First-principles data

[r2SCAN + spin-orbit coupling] YScN2 (R-3m), electrons in the conduction band (remark: The undoped crystal's own electrons and holes change the coefficient by 10 μV/K or more up to 10¹⁸ per cm³ at 600 K and up to 10¹⁹ at 900 K, and the second set's often at heavier doping and lower temperature too. Those values hang on the gap, and on giving electrons and holes the same relaxation time. r2SCAN usually makes a gap too narrow. HSE06 gives these bands a gap of 0.94 eV): maximum power factor divided by relaxation time at 300 K = 9.8 ×10¹⁰ W/(m K² s), maximum power factor divided by relaxation time at 600 K = 26 ×10¹⁰ W/(m K² s), maximum power factor divided by relaxation time at 900 K = 47 ×10¹⁰ W/(m K² s)
[DFT-r2SCAN] Rb4Np3PuO12 (Fmmm): electron effective mass for density of states calculations = 6.1 m₀, effective density of states in the conduction band at 300 K = 3.8e+20 per cm³, CB1–CB2 separation within the CBM spin channel = 0.00 eV, hole effective mass m_h* = 20 m₀, DOS effective mass m*_DOS (holes) = 17 m₀, N_V (300 K) = 1.8e+21 per cm³
[DFT-r2SCAN] Hf4C2BiAs (P-6m2): C11 = 253 GPa, C12 = 102 GPa, C13 = 97.7 GPa, C33 = 259 GPa, C44 = 92.7 GPa
[HSE06 + spin-orbit coupling] ThCN (C2/m), electrons in the conduction band: thermopower at 300 K for a doping level of 1e+18 cm⁻³ = -662 μV/K, thermopower at 300 K for a doping level of 1e+19 cm⁻³ = -463 μV/K, thermopower at 300 K for a doping level of 1e+20 cm⁻³ = -264 μV/K, thermopower at 300 K for a doping level of 1e+21 cm⁻³ = -71 μV/K
[DFT-r2SCAN] SrAu8Bi3 (R3m): L* value = 81, a* (CIELAB colour) = 3, b* (CIELAB color) = 0.00, C* = 3
[DFT-r2SCAN] La8IrPt2 (C2/m): total spin magnetic moment with spin-orbit coupling = 1.08 μB per formula unit
[r2SCAN + spin-orbit coupling] Y2ScN3 (P-3m1), electrons in the conduction band (remark: The undoped crystal's own electrons and holes change the coefficient by 10 μV/K or more up to 10¹⁸ per cm³ at 600 K and up to 10¹⁹ at 900 K, and the second set's often at heavier doping and lower temperature too. Those values hang on the gap, and on giving electrons and holes the same relaxation time. r2SCAN usually makes a gap too narrow. HSE06 gives these bands a gap of 0.98 eV): thermopower at 600 K for a doping level of 1e+18 cm⁻³ = -398 μV/K, thermopower at 600 K for a doping level of 1e+19 cm⁻³ = -334 μV/K, thermopower at 600 K for a doping level of 1e+20 cm⁻³ = -156 μV/K, thermopower at 600 K for a doping level of 1e+21 cm⁻³ = -46 μV/K
[DFT-r2SCAN] Na4Mg(SCN)6 (P-31c): averaged LO-phonon energy E_LO = 29 meV
[DFT-r2SCAN] Ti6Pd5Sb (Cmmm): Curie-Weiss temperature θ_CW = 280 K, magnon energy bandwidth = 517 meV
[DFT-r2SCAN] Ti2CrCoPt2Al2 (P-4m2): density of states at the Fermi level with spin-orbit coupling = 0.36 per eV per atom, E_coh (SOC) = 5.11 eV per atom
[DFT-r2SCAN] Cs2RuTe3O12 (R-3m): hole effective mass in the ab plane = 7.2 m₀, m_h* (∥ c) = 12 m₀
[DFT-r2SCAN] Y2NiPt3Si4 (P-4m2): L* value = 72, a* (CIELAB colour) = 5, b* (CIELAB color) = 4, C* = 6
[r2SCAN+rVV10] AgBiMgCl6 (P-31c): average Ag Bader charge = 0.67 e, average Bi Bader charge = 1.75 e, average Mg Bader charge = 1.74 e, average Cl Bader charge = -0.69 e
[DFT-r2SCAN] Ni5GeSb (P4/mmm), 121Sb Mössbauer spectrum: isomer shift (IS) at the Sb site relative to InSb = 3.43 mm/s, Mössbauer quadrupole coupling of antimony = 0.71 mm/s, principal component of the electric field gradient at the antimony site = -1.63 ×10²¹ V/m², η_Q(Sb) = 0.00
[DFT-r2SCAN] chalcopyrite BeSiP2, at 300 kelvin: lattice contribution to the thermal conductivity parallel to a = 120 W/(m K), κ_L,b = 120 W/(m K), κ_ph ∥ c = 130 W/(m K)
[r2SCAN+rVV10] glassy As39Se61 (remark: a learned potential made the glass): c_v (harmonic, 500 K) = 0.316 J/(g K), c_v (harmonic, 600 K) = 0.318 J/(g K)
[r2SCAN shifted to the HSE06 gap] SrPd(SeO3)2 (C2/c): n(589 nm) at 30° from the a axis = 1.80, refractive index at 589 nm at 32° to the c axis = 2.00, refractive index along the b axis at 589 nm = 2.04
[DFT-r2SCAN] La3LuSc2O9 (P3m1): ΔH_f = -3.66 eV per atom
[SOGGA] Y2Pt2Bi (P4/mbm), neutral Pt-on-Y antisite defect, 30-atom simulation cell: near-Fermi-level density of states (DOS, window half-width ≈ 0.4 eV) = 0.468 states/eV per atom
[r2SCAN+rVV10] C9H6N12S4Zn4 (R3m): m_e* in the ab plane = 2.0 m₀, electron effective mass along c = 4.2 m₀
[r2SCAN+rVV10] LaSiTe3 (P21/c): K_0 = 39 GPa
[r2SCAN + spin-orbit coupling] Pb2(SeO4)F2 (C2/c), electrons in the conduction band: max. power factor/τ (Seebeck magnitude ≥ 100 μV/K, T = 300 K) = 13 ×10¹⁰ W/(m K² s)
[r2SCAN+rVV10] Bi2O3(010) covered by Au(111): vertical distance across the interface = 2.37 angstrom
[r2SCAN+rVV10] C12H12O3S (P-1): C 2p electron count per atom (filled states) = 2.7, VBM-referenced center of mass of the occupied C 2p partial DOS = -5.35 eV, H 1s electron count per atom (filled states) = 0.6, VBM-referenced center of mass of the occupied H 1s partial DOS = -5.99 eV, O 2p electron count per atom (filled states) = 4.5, VBM-referenced center of mass of the occupied O 2p partial DOS = -5.39 eV